Calculated properties

When the 99Ru Mössbauer spectrum of ZnRu(NH3)4(NO)(OH)Cl4 (Cmc21, no. 36) is calculated with r2SCAN+rVV10, the chemical isomer shift of Ru relative to ruthenium metal is -0.14 mm/s, the signed quadrupole coupling constant (QCC) of Ru is 0.52 mm/s, the zz component of the Ru electric-field-gradient tensor in its principal axis system is 6.75 ×10²¹ V/m² and the EFG asymmetry parameter η at the Ru site is 0.06.
When the 99Ru Mössbauer spectrum of SrRuIrGe2 (I-4m2, no. 119) is calculated with r²SCAN, the chemical isomer shift of Ru relative to ruthenium metal is -0.54 mm/s, the signed quadrupole coupling constant (QCC) of Ru is 0.14 mm/s, the zz component of the Ru electric-field-gradient tensor in its principal axis system is 1.79 ×10²¹ V/m² and the EFG asymmetry parameter η at the Ru site is 0.00.
When the 99Ru Mössbauer spectrum of K2NiF4-type Ba2RuO4 (I4/mmm, no. 139) is calculated with r²SCAN, the chemical isomer shift of Ru relative to ruthenium metal is -0.36 mm/s, the signed quadrupole coupling constant (QCC) of Ru is -0.47 mm/s, the zz component of the Ru electric-field-gradient tensor in its principal axis system is -6.10 ×10²¹ V/m² and the EFG asymmetry parameter η at the Ru site is 0.00.
We ran r²SCAN on the 99Ru Mössbauer spectrum of Ca2Ru2C3 (P21/c, no. 14) and found that its chemical isomer shift of Ru relative to ruthenium metal is 0.12 mm/s, its signed quadrupole coupling constant (QCC) of Ru is 0.63 mm/s, its zz component of the Ru electric-field-gradient tensor in its principal axis system is 8.12 ×10²¹ V/m² and its EFG asymmetry parameter η at the Ru site is 0.55.
When the 99Ru Mössbauer spectrum of Ba3NiRuSbO9 (P-3m1, no. 164) is calculated with r²SCAN, the chemical isomer shift of Ru relative to ruthenium metal is -0.01 mm/s, the signed quadrupole coupling constant (QCC) of Ru is -0.07 mm/s, the zz component of the Ru electric-field-gradient tensor in its principal axis system is -0.92 ×10²¹ V/m² and the EFG asymmetry parameter η at the Ru site is 0.11.
We ran r²SCAN on the 99Ru Mössbauer spectrum of LaRuAl4 (Pmma, no. 51) and found that its chemical isomer shift of Ru relative to ruthenium metal is -0.22 mm/s, its signed quadrupole coupling constant (QCC) of Ru is -0.22 mm/s, its zz component of the Ru electric-field-gradient tensor in its principal axis system is -2.90 ×10²¹ V/m² and its EFG asymmetry parameter η at the Ru site is 0.55.
We ran r²SCAN on the 99Ru Mössbauer spectrum of LaMgRuIn3 (Pmma) and found that its chemical isomer shift of Ru relative to ruthenium metal is -0.52 mm/s, its signed quadrupole coupling constant (QCC) of Ru is 0.89 mm/s, its zz component of the Ru electric-field-gradient tensor in its principal axis system is 11.5 ×10²¹ V/m² and its EFG asymmetry parameter η at the Ru site is 0.12.